Computed values

| compound | space group | theory | EFG tensor eigenvalue Vzz for Ni [×10²¹ V/m²] | EFG asymmetry parameter η at the Ni site | Ni NQCC (absolute value) [MHz] | highest pure quadrupole resonance frequency of nickel [MHz] |
|---|---|---|---|---|---|---|
| Y3NiPt2 | P21/m | DFT-r2SCAN | -2.86 | 0.73 | 11.2 | 6.09 |